Task: estimate the DFT (r2SCAN) result for SnGe₃ (#115).
Answer: square root of the per-axis mean-square displacement (MSD) of Sn at 0 K 0.038 Å and square root of the per-axis mean-square displacement (MSD) of Ge at 0 K 0.042 Å

Q: What does DFT (LDA) give for MgIn2SnO6 (R3)?
A: The enthalpy of formation is -2.14 eV/atom.

Q: What does DFT (r2SCAN) give for Sc₃O₂F₅ (#62) (temperature: 300 K)?
A: The 100 × F_cubic/F_harmonic at classical thermal displacements is 14, the 100 × τ_4ph⁻¹/τ_total⁻¹ for heat-carrying modes is 7 and the wave-like tunneling share of κL in percent is 21.

Task: estimate the DFT (r2SCAN) result for AcInO₃ (#62).
Answer: distance to the convex hull 0.0 meV/atom, cohesive energy (E_coh) 5.68 eV/atom, mass density 8.79 g/cc and formation energy E_f calculated with spin–orbit coupling (SOC) -2.786 eV/atom

Q: What does r²SCAN+rVV10 with HSE06 band edges give for Na vacancy in CsNaTe (P4/nmm) (in the growth that favours it most) (remark: further charges may be stable)?
A: The formation energy with the Fermi level at midgap is 0.34 eV.

Task: estimate the DFT (r2SCAN) result for ZrCuSiAs (#129).
Answer: resistivity–mean free path product along the worst axis 62.0 ×10⁻¹⁶ Ω m²

Task: estimate the DFT (r2SCAN) result for Ac₅Rh₂ (100) (#15).
Answer: surface energy γ 0.68 J/m2

Q: What does r²SCAN+rVV10 give for Ba₂Ag₂HfSe₅ (#12)?
A: The elastic tensor component C46 is -3.5 GPa.

Q: What does r²SCAN shifted to the HSE06 gap give for KScP₂O₇ (#14)?
A: The photon energy at which the direct absorption coefficient reaches 1 μm⁻¹ is 7.19 eV, the calculated onset energy in excess of the band gap Eg is 0.09 eV, the photon energy at which the direct absorption coefficient reaches 10 μm⁻¹ is 7.38 eV, the optical absorption coefficient for vertical transitions at a wavelength of 589 nm is 0.00 per μm and the ideal PCE at 0.5 μm absorber thickness (direct transitions only) is 0.0 %.

Q: What does r²SCAN+rVV10 give for C₁₄H₁₄N₄O₄Zn (#9)?
A: The ⟨V_Bader⟩(Zn) is 11.1 Å3, the ⟨V_Bader⟩(C) is 9.5 Å3, the ⟨V_Bader⟩(O) is 17.0 Å3, the ⟨V_Bader⟩(N) is 13.8 Å3 and the ⟨V_Bader⟩(H) is 5.9 Å3.

Task: estimate the DFT (r2SCAN) result for Sm₂Co₁₅Ga₂ (#166).
Answer: Vzz(Ga) 1.78 ×10²¹ V/m², ηQ(Ga) 0.00, size of the Ga NMR quadrupolar coupling CQ 7.35 MHz and highest ν_NQR(Ga) 3.68 MHz

Q: What does r²SCAN+U give for NiTi₂(PO₄)₃ (#167)?
A: The effective mass of electrons is 24.00 m_0.